At the r²SCAN+rVV10 shifted to the HSE06 gap level, C6H16MgO8 [P21/c] shows a refractive index at 589 nm for light polarized at 4° to a of 1.53, a n_b(589 nm) of 1.53 and a refractive index at 589 nm nearly normal to the ab plane of 1.56.
According to r²SCAN+U shifted to the HSE06 gap, monoclinic barium magnesium molybdenum fluoride BaMgMoF₇ [P2₁/c] has a refractive index at 589 nm for light polarized at 37° to a of 1.59, a 589 nm refractive index for polarization 40° off the c-axis of 1.60 and a n_b(589 nm) of 1.61.
According to r²SCAN shifted to the HSE06 gap, monoclinic copper chromium zirconium sulfide CuCrZrS₄ [P2/m] has a 589 nm refractive index for polarization 33° off the c-axis of 3.53, a n_b(589 nm) of 3.70 and a refractive index at 589 nm for light polarized at 31° to a of 4.24.
At the r²SCAN+rVV10 shifted to the HSE06 gap level, monoclinic cesium magnesium plutonium selenide Cs₂MgPu₂Se₆ [C2/m] shows a refractive index along the c axis at 589 nm of 2.32, a n_b(589 nm) of 2.72 and a refractive index at 589 nm normal to the bc plane of 2.77.
At the r²SCAN+rVV10 shifted to the HSE06 gap level, monoclinic sodium uranium tin sulfide Na₂USn₂S₆ [C2/m] shows a refractive index at 589 nm nearly normal to the ab plane of 2.57, a n_b(589 nm) of 3.90 and a refractive index at 589 nm for light polarized at 3° to a of 4.04.
At the r²SCAN+rVV10 shifted to the HSE06 gap level, monoclinic C₈H₉N₃O₃ [P2₁] shows a refractive index at 589 nm for light polarized at 46° to a of 1.76, a n_b(589 nm) of 1.82 and a 589 nm refractive index for polarization 42° off the c-axis of 1.88.
According to r²SCAN+U+rVV10 shifted to the HSE06 gap, rhombohedral calcium vanadium chloride Ca₃VCl₈ [R3̄m] has a refractive index for 589 nm light polarised normal to the c axis of 1.74 and a refractive index along the c axis at 589 nm of 1.70.
At the r²SCAN+U shifted to the HSE06 gap level, beta-chromic phosphate shows a n_a(589 nm) of 1.84, a n_b(589 nm) of 1.90 and a refractive index along the c axis at 589 nm of 1.90.
At the r²SCAN+rVV10 shifted to the HSE06 gap level, triclinic C₁₆H₂₄N₆O₆S₂ [P1̄] shows a 589 nm refractive index for polarization 33° off the c-axis of 1.56, a refractive index at 589 nm for light polarized at 39° to a of 1.78 and a principal refractive index at 589 nm (39° from b) of 1.85.
According to r²SCAN+rVV10 shifted to the HSE06 gap, trigonal cesium thallium zinc bromide Cs₃TlZn₂Br₈ [P3̄m1] has a refractive index for 589 nm light polarised normal to the c axis of 1.83 and a refractive index along the c axis at 589 nm of 1.90.
According to r²SCAN+rVV10 shifted to the HSE06 gap, C18H16F4N2 [P-1] has a 589 nm refractive index for polarization 46° off the c-axis of 1.50, a 589 nm refractive index for polarization 48° off the c-axis of 1.82 and a principal refractive index at 589 nm (36° from b) of 2.03.
According to r²SCAN+rVV10 shifted to the HSE06 gap, rhombohedral potassium protactinium plutonium selenide K₃PaPu₃Se₈ [R3̄m] has a refractive index for 589 nm light polarised normal to the c axis of 2.76 and a refractive index along the c axis at 589 nm of 2.16.
At the r²SCAN shifted to the HSE06 gap level, Bi2CdGeO6 [Pbcn] shows a n_a(589 nm) of 2.21, a n_b(589 nm) of 2.15 and a refractive index along the c axis at 589 nm of 2.25.
At the r²SCAN+U shifted to the HSE06 gap level, orthorhombic lithium thallium chromium fluoride Li₂TlCrF₈ [Cmmm] shows a n_a(589 nm) of 1.64, a n_b(589 nm) of 1.52 and a refractive index along the c axis at 589 nm of 1.61.
At the r²SCAN+rVV10 shifted to the HSE06 gap level, tetragonal Tl₅Te₂Br [I4/mcm] shows a refractive index for 589 nm light polarised normal to the c axis of 4.88 and a refractive index along the c axis at 589 nm of 4.85.
At the r²SCAN shifted to the HSE06 gap level, trigonal Ca₆N₃ICl₂ [P3̄m1] shows a refractive index for 589 nm light polarised normal to the c axis of 2.19 and a refractive index along the c axis at 589 nm of 2.21.